Calculated properties

Calculations on Nd on the Ca site (Nd(Ca)) in orthorhombic ordered Sr₀.₂₅Ca₀.₇₅Te (Cmmm) (Wyckoff site 2b, x = 0.5, y = 0, z = 0, growth conditions minimizing the defect formation energy) with r2SCAN+rVV10 with HSE06 band edges yield a formation energy with Fermi level at valence band top (charge +1) of -1.64 eV and a formation energy with Fermi level at valence band top (charge 0) of 0.55 eV. With r2SCAN with HSE06 band edges, we obtain for antisite Si on the Sn sublattice (Si(Sn)) in tetragonal ordered ZnSn₀.₅Si₀.₅P₂ (I-4) (in the growth limit that most favours this defect) a formation energy with Fermi level at valence band top (charge 0) of 0.14 eV. With r2SCAN with HSE06 band edges, we obtain for Mo on Ta's site in Ba5Ta4O15 (P-3m1) (site 2c at 0 0 0.31, in the growth that favours it most) a formation energy with Fermi level at valence band top (charge +1) of -3.41 eV, a formation energy with Fermi level at valence band top (charge 0) of 0.14 eV and a formation energy with Fermi level at valence band top (charge -1) of 4.28 eV. Calculations on Cr in an interstitial position (Crᵢ) in rhombohedral barium titanate (in the growth limit that most favours this defect) with r2SCAN with HSE06 band edges (remark: further charges may be stable) yield a formation energy with Fermi level at valence band top (charge +4) of -5.16 eV. With r2SCAN+rVV10 with HSE06 band edges, we obtain for Ga on Al's site in InGaAlSb3 (Imm2) (in the growth that favours it most) a formation energy with Fermi level at valence band top (charge 0) of 0.00 eV. With r2SCAN with HSE06 band edges, we obtain for an Ag self-interstitial (Agᵢ) in tetragonal silver orthosilicate (Ag₄SiO₄) (P4₂/n) (in equilibrium with the host's decomposition products) a formation energy with Fermi level at valence band top (charge 0) of 2.26 eV. With r2SCAN with HSE06 band edges, we obtain for the Zn vacancy (V(Zn)) in orthorhombic Cu2 Ge1 S2 Se2 Zn1 (Pmn2₁) (in the growth limit that most favours this defect) a formation energy with Fermi level at valence band top (charge 0) of 2.02 eV, a formation energy with Fermi level at valence band top (charge -1) of 2.08 eV and a formation energy with Fermi level at valence band top (charge -2) of 2.31 eV. With r2SCAN with HSE06 band edges, we obtain for C on the O site (C(O)) in cubic Na3 O3 Sb1 (I-43m) (in the growth limit that most favours this defect) a formation energy with Fermi level at valence band top (charge -2) of 11.11 eV. With r2SCAN with HSE06 band edges, we obtain for an O self-interstitial (Oᵢ) in tetragonal zircon bismuth vanadate (I4₁/amd) (in the growth limit that most favours this defect) a formation energy with Fermi level at valence band top (charge +1) of 1.63 eV, a formation energy with Fermi level at valence band top (charge 0) of 2.37 eV and a formation energy with Fermi level at valence band top (charge -2) of 6.15 eV. Calculations on antisite In on the Ga sublattice (In(Ga)) in luzonite-type In₀.₇₅Ga₀.₂₅As (P-43m) (in the growth limit that most favours this defect) with r2SCAN+rVV10 with HSE06 band edges (remark: Its formation energy is below zero at every Fermi level, so either the crystal takes up this defect in bulk, or a competing phase that would limit it isn't listed) yield a formation energy with Fermi level at valence band top (charge 0) of -0.12 eV. Calculations on the Ge vacancy (V(Ge)) in monoclinic Ca1 Ge4 O9 (C2) (Wyckoff position 4c at (0.22, 0.29, 0.32), growth conditions giving the defect its lowest formation energy) with r2SCAN with HSE06 band edges (remark: further charges may be stable) yield a formation energy with Fermi level at valence band top (charge -3) of 14.98 eV and a formation energy with Fermi level at valence band top (charge -4) of 18.18 eV. Calculations on H in an interstitial position (Hᵢ) in tetragonal potassium μ-oxo-bis(pentachlororuthenate(IV)) (K₄Ru₂OCl₁₀) (I4/mmm) (in the growth limit that most favours this defect) with r2SCAN+rVV10 with HSE06 band edges (remark: further charges may be stable) yield a formation energy with Fermi level at valence band top (charge +1) of -0.67 eV. Calculations on C on the O site (C(O)) in rhombohedral La1 O12 Sb5 (R-3m) (18h position, fractional coordinates 0.12, 0.88, 0.13, optimal growth conditions for forming this defect) with r2SCAN with HSE06 band edges yield a formation energy with Fermi level at valence band top (charge +2) of 1.53 eV, a formation energy with Fermi level at valence band top (charge +1) of 3.76 eV, a formation energy with Fermi level at valence band top (charge -1) of 8.59 eV and a formation energy with Fermi level at valence band top (charge -2) of 12.16 eV. Calculations on Li on the Mg site (Li(Mg)) in tetragonal Ca1 Mg3 N4 Si1 (I4₁/a) (16f position, fractional coordinates 0.02, 0.09, 0.06, synthesis conditions most favouring the defect) with r2SCAN with HSE06 band edges (remark: further charges may be stable) yield a formation energy with Fermi level at valence band top (charge 0) of 1.48 eV and a formation energy with Fermi level at valence band top (charge -1) of 2.30 eV. With r2SCAN+rVV10 with HSE06 band edges, we obtain for antisite Mg on the In sublattice (Mg(In)) in tetragonal Ag1 In1 Mg2 Se4 (I-42m) (in the growth limit that most favours this defect) (remark: further charges may be stable) a formation energy with Fermi level at valence band top (charge +1) of 1.88 eV and a formation energy with Fermi level at valence band top (charge -1) of 1.64 eV. Calculations on Cu on Si's site in Y3CuSiS7 (P63) (in the growth that favours it most) with r2SCAN with HSE06 band edges yield a formation energy with Fermi level at valence band top (charge 0) of 2.00 eV, a formation energy with Fermi level at valence band top (charge -2) of 3.80 eV and a formation energy with Fermi level at valence band top (charge -3) of 5.44 eV. With r2SCAN with HSE06 band edges, we obtain for Eu on the Ag site (Eu(Ag)) in orthorhombic silver gallium sulfide (in the growth limit that most favours this defect) (remark: further charges may be stable) a formation energy with Fermi level at valence band top (charge +2) of 0.02 eV and a formation energy with Fermi level at valence band top (charge +1) of -0.09 eV. Calculations on Mg on the In site (Mg(In)) in orthorhombic In1 La3 O6 (Cmc2₁) (in the growth limit that most favours this defect) with r2SCAN with HSE06 band edges yield a formation energy with Fermi level at valence band top (charge +1) of 0.96 eV, a formation energy with Fermi level at valence band top (charge 0) of 1.43 eV and a formation energy with Fermi level at valence band top (charge -1) of 2.35 eV. With r2SCAN+rVV10 with HSE06 band edges, we obtain for C on the Sb site (C(Sb)) in rhombohedral Cd1 Ga1 Sb1 Se1 (R3m) (in the growth limit that most favours this defect) a formation energy with Fermi level at valence band top (charge 0) of 2.82 eV and a formation energy with Fermi level at valence band top (charge -1) of 2.85 eV. With r2SCAN with HSE06 band edges, we obtain for As on Ge's site in chalcopyrite ZnGeAs2 (I-42d) (in the growth that favours it most) a formation energy with Fermi level at valence band top (charge +1) of 0.27 eV, a formation energy with Fermi level at valence band top (charge 0) of 1.05 eV and a formation energy with Fermi level at valence band top (charge -1) of 2.21 eV. Calculations on the In vacancy (V(In)) in orthorhombic ordered In₀.₅Ga₀.₅N (Pmc2₁) (in equilibrium with the host's decomposition products) with r2SCAN with HSE06 band edges yield a formation energy with Fermi level at valence band top (charge +3) of 3.96 eV, a formation energy with Fermi level at valence band top (charge +2) of 4.71 eV, a formation energy with Fermi level at valence band top (charge 0) of 5.98 eV, a formation energy with Fermi level at valence band top (charge -1) of 7.15 eV, a formation energy with Fermi level at valence band top (charge -2) of 8.71 eV and a formation energy with Fermi level at valence band top (charge -3) of 10.79 eV. Calculations on antisite Zn on the Cu sublattice (Zn(Cu)) in monoclinic Cu2 O14 Sr9 Zn4 (C2/m) (in the growth limit that most favours this defect) with r2SCAN with HSE06 band edges yield a formation energy with Fermi level at valence band top (charge +1) of -0.75 eV and a formation energy with Fermi level at valence band top (charge -1) of 5.53 eV. With r2SCAN with HSE06 band edges, we obtain for interstitial H in wolframite-type GaTaO4 (P2/c) (in the growth that favours it most) (remark: further charges may be stable) a formation energy with Fermi level at valence band top (charge +1) of -2.54 eV, a formation energy with Fermi level at valence band top (charge 0) of 1.99 eV and a formation energy with Fermi level at valence band top (charge -1) of 7.14 eV. Calculations on Al on the Si site (Al(Si)) in tetragonal Ag2 Mg1 Si1 Te4 (I-42m) (in the growth limit that most favours this defect) with r2SCAN+rVV10 with HSE06 band edges yield a formation energy with Fermi level at valence band top (charge 0) of 0.60 eV and a formation energy with Fermi level at valence band top (charge -1) of 0.72 eV.